| Crystal | Space group | System | Method | Mean first-shell distance R for Zn–O pairs [Å] | Mean first-shell distance R for Cr–O pairs [Å] |
|---|---|---|---|---|---|
| Zn0.938Cr0.062O | P63mc | configurationally random alloy | r2SCAN | 1.98 | 1.97 |